Within r²SCAN, Cu5AuZn2 [Pbam] is found to have a bare conduction-electron plasma energy E$_{p}$ of 7.29 eV, a minimum unscreened ħω_p over polarizations of 7.17 eV, a localized surface plasmon resonance quality factor −ε$_{1}$/ε$_{2}$ at 633 nm of 2.8, a solar absorptivity of the opaque material of 19 %, a visible light transmittance of a 10 nm film of 46 % and a hyperbolic spectral bandwidth Δ(ħω) of 0.00 eV.
Within r²SCAN, AlRhSc$_{2}$ [Fm$\bar{3}$m, no. 225] is found to have a bare conduction-electron plasma energy E$_{p}$ of 4.23 eV, a lowest plasmon frequency of 13.90 eV, a solar absorptivity of the opaque material of 47 %, a visible light transmittance of a 10 nm film of 49 % and an average interband contribution to Im(ε) in the 800–2500 nm range of 33.
AgMoSc$_{2}$ [P4/mmm, no. 123] was studied in r²SCAN, where its bare conduction-electron plasma energy E$_{p}$ equals 4.27 eV, its minimum unscreened ħω_p over polarizations equals 3.76 eV, its lowest plasmon frequency equals 11.51 eV, its localized surface plasmon resonance quality factor −ε$_{1}$/ε$_{2}$ at 633 nm equals 0.17, its solar absorptivity of the opaque material equals 39 % and its visible light transmittance of a 10 nm film equals 28 %.
Au$_{3}$Pt$_{2}$La [P6/mmm, no. 191] was studied in r²SCAN, where its bare conduction-electron plasma energy E$_{p}$ equals 3.68 eV, its minimum unscreened ħω_p over polarizations equals 3.15 eV, its lowest plasmon frequency equals 23.66 eV, its localized surface plasmon resonance quality factor −ε$_{1}$/ε$_{2}$ at 633 nm equals 0.26, its solar absorptivity of the opaque material equals 35 % and its visible light transmittance of a 10 nm film equals 25 %.
Within r²SCAN, SnGaZr$_{2}$ [P2$_{1}$/m, no. 11] is found to have a bare conduction-electron plasma energy E$_{p}$ of 3.40 eV, a minimum unscreened ħω_p over polarizations of 2.49 eV, a lowest plasmon frequency of 15.56 eV, a solar absorptivity of the opaque material of 50 %, a visible light transmittance of a 10 nm film of 27 % and a hyperbolic spectral bandwidth Δ(ħω) of 0.00 eV.
Within r²SCAN, Hf4PdZn3 [P4/mmm] is found to have a bare conduction-electron plasma energy E$_{p}$ of 3.00 eV, a minimum unscreened ħω_p over polarizations of 2.16 eV, a lowest plasmon frequency of 15.71 eV, a localized surface plasmon resonance quality factor −ε$_{1}$/ε$_{2}$ at 633 nm of 0.09, a solar absorptivity of the opaque material of 43 % and a visible light transmittance of a 10 nm film of 22 %.
Ta$_{3}$HfCa$_{4}$N$_{8}$ [R$\bar{3}$m, no. 166] was studied in r²SCAN, where its bare conduction-electron plasma energy E$_{p}$ equals 4.69 eV, its minimum unscreened ħω_p over polarizations equals 3.79 eV, its lowest plasmon frequency equals 1.82 eV, its transparency window width above the plasmon energy equals 0.00 eV, its solar absorptivity of the opaque material equals 53 % and its visible light transmittance of a 10 nm film equals 73 %.
Within r²SCAN, MnCoAl2 [I4/mmm] is found to have a bare conduction-electron plasma energy E$_{p}$ of 3.08 eV, a minimum unscreened ħω_p over polarizations of 2.45 eV, a lowest plasmon frequency of 18.69 eV, a solar absorptivity of the opaque material of 46 %, a visible light transmittance of a 10 nm film of 20 % and a hyperbolic spectral bandwidth Δ(ħω) of 0.00 eV.
Within r²SCAN, AuAgBa$_{2}$ [Pmc2$_{1}$, no. 26] is found to have a bare conduction-electron plasma energy E$_{p}$ of 2.62 eV, a minimum unscreened ħω_p over polarizations of 2.48 eV, a lowest plasmon frequency of 7.25 eV, a localized surface plasmon resonance quality factor −ε$_{1}$/ε$_{2}$ at 633 nm of 0.45, a solar absorptivity of the opaque material of 44 % and a visible light transmittance of a 10 nm film of 45 %.
Within r²SCAN, Mn2Ni4GaAl [P4/mmm] is found to have a bare conduction-electron plasma energy E$_{p}$ of 6.61 eV, a minimum unscreened ħω_p over polarizations of 6.03 eV, a lowest plasmon frequency of 16.31 eV, a solar absorptivity of the opaque material of 40 %, a visible light transmittance of a 10 nm film of 32 % and a hyperbolic spectral bandwidth Δ(ħω) of 0.00 eV.
Within r²SCAN, SnGa$_{4}$Ag [C2/m, no. 12] is found to have a bare conduction-electron plasma energy E$_{p}$ of 6.54 eV, a minimum unscreened ħω_p over polarizations of 5.80 eV, a lowest plasmon frequency of 13.26 eV, a localized surface plasmon resonance quality factor −ε$_{1}$/ε$_{2}$ at 633 nm of 1.0, a solar absorptivity of the opaque material of 20 % and a visible light transmittance of a 10 nm film of 12 %.
Nb$_{2}$SeS$_{3}$ [R$\bar{3}$m, no. 166] was studied in r2SCAN+rVV10, where its bare conduction-electron plasma energy E$_{p}$ equals 3.46 eV, its minimum unscreened ħω_p over polarizations equals 1.07 eV, its lowest plasmon frequency equals 21.01 eV, its solar absorptivity of the opaque material equals 56 %, its visible light transmittance of a 10 nm film equals 66 % and its hyperbolic spectral bandwidth Δ(ħω) equals 0.40 eV.